Simulation summary

Within rMGGAC, Ca2PdAu3In2 (P3m1) (at 4 GPa) (remark: doubtful: the run may have ended in a false, metastable or unconverged electronic or spin state) is found to have a density of states within about 0.2 eV of the Fermi level of 0.461 states/eV per atom. Within PBE0, ScSeH (P$\bar{6}$m2, No. 187) is found to have a theoretical band gap of 2.2 eV. Within r2SCAN+rVV10, silver gallium ditelluride (P$\bar{4}$m2, No. 115) (face: (0 0 1)) is found to have a surface energy of the lowest termination of (001) of 0.40 J/m². Within DFT (r2SCAN), K$_{2}$CaRhO$_{4}$ (P2/m, No. 10) is found to have a site moments (Rh) of 0.50 μB. Hf2MoPd (P4/mmm) was studied in DFT (r2SCAN) (remark: metallic, and in good metals electrons carry most of the heat), where its electronic thermal conductivity by Wiedemann Franz at 300 K equals 43 W/(m K), its bulk over shear modulus equals 2.69, its longitudinal sound speed equals 4.37 km/s, its transverse sound speed equals 2.18 km/s, its mean sound speed equals 2.44 km/s, its Debye temperature equals 277 K and its minimum lattice thermal conductivity equals 0.70 W/(m K). A Li-on-Sr substitution in monoclinic strontium monoaluminate (at (0.2, 0, 0.03), Wyckoff 2a) was studied in DD-RSH-CAM (remark: further charges may be stable), where its transition level above valence band (0/-1) equals 2.51 eV and its transition level below conduction band (0/-1) equals 5.78 eV. The (010) surface of HgCd2Te2Se (Cmc21) was studied in r2SCAN+rVV10, where its surface energy equals 0.3 J/m2. Within MACE-MPA-0 (machine-learned potential), ordered K$_{0.5}$Rb$_{0.5}$LiCdO$_{2}$ (Cm, No. 8) is found to have a bulk modulus of 51 GPa. Within DFT (r2SCAN), Pt$_{2}$In$_{3}$ (P$\bar{3}$m1, No. 164) is found to have a reflectance (450 nm) of 55 %, a reflectance (550 nm) of 57 %, a reflectance (633 nm) of 55 % and a reflectance (650 nm) of 53 %. AcNi$_{3}$Cu$_{2}$ (P6/mmm, No. 191) was studied in DFT (r2SCAN), where its reflectance (450 nm) equals 52 %, its reflectance (550 nm) equals 58 %, its reflectance (633 nm) equals 57 % and its reflectance (650 nm) equals 58 %. Within DFT (r2SCAN), LaMoO$_{4}$Br (Pc, No. 7) is found to have an elastic constant (C46) of 0.0 GPa. Within DFT (r2SCAN), SrPd$_{2}$As$_{2}$ (P4/nmm, No. 129) is found to have an energy of formation of -0.8 eV/atom. C11H11N3O3 (P21) was studied in r2SCAN+rVV10, where its volume equals 9 Å³/atom. Within DFT (PBEsol), ordered In$_{0.8}$Ga$_{0.2}$Sb (Imm2, No. 44) is found to have a lowest optical phonon at the zone centre (negative if imaginary) of 35.03 cm⁻¹. Tl3Bi2InS6 (C2/m) was studied in hybrid DFT (HSE06), where its theoretical band gap equals 1.4 eV. BiPd$_{2}$Te$_{3}$ (P3m1, No. 156) was studied in r2SCAN+rVV10, where its energy of formation equals -0.3 eV/atom.